{"compound": "La2CrAl3", "space_group": "R-3m", "method": "DFT-r2SCAN", "shear modulus [GPa]": 47.4, "Young's modulus [GPa]": 115, "Poisson ratio": 0.21, "density [g/cm³]": 5.05, "hydrostatic bulk modulus [GPa]": 66.4, "universal anisotropy index": 0.06}
{"compound": "orthorhombic CaLaPdPt", "space_group": "#38", "method": "DFT-r2SCAN", "formation energy [eV per atom]": -0.97}
{"compound": "La3Ag2In4", "space_group": "C2/m", "method": "DFT-r2SCAN", "shear modulus [GPa]": 34.2, "Young's modulus [GPa]": 86.0, "Poisson ratio": 0.26, "density [g/cm³]": 7.41, "hydrostatic bulk modulus [GPa]": 57.1, "universal anisotropy index": 0.35}
{"compound": "La3Au2Si4", "space_group": "C2/m", "method": "DFT-PBEsol", "lowest optical phonon at the zone centre (negative if imaginary) [cm⁻¹]": 59.29}
{"compound": "tetragonal AlMnRuTa", "space_group": "#99", "method": "DFT-r2SCAN", "plasma frequency [eV]": 2.61, "rms Fermi velocity [×10⁵ m/s]": 3.01, "resistivity times mean free path [×10⁻¹⁶ Ω m²]": 23.1, "lowest plasma frequency [eV]": 1.40, "highest plasma frequency [eV]": 3.05, "resistivity times mean free path along best axis [×10⁻¹⁶ Ω m²]": 17.3}
{"compound": "Ni5GaBi", "space_group": "P4/mmm", "method": "DFT-r2SCAN", "interband ε2 (3 eV)": 10, "interband ε2 (5 eV)": 8.6}
{"compound": "tetragonal Al₂GaIn₂P₅", "space_group": "#119", "system": "applied [110]–[001] shear of +2.25%", "method": "DFT-r2SCAN", "lowest optical phonon at the zone centre (negative if imaginary) [cm⁻¹]": 61.65, "mean electronic relative permittivity": 8.599, "long-wavelength refractive index (mean over directions)": 2.932}
{"compound": "ScCu", "space_group": "Pm-3m", "system": "on the lattice of ScAg", "method": "DFT-PBEsol", "remark": "without LO-TO splitting", "highest zone-center phonon [cm⁻¹]": 138}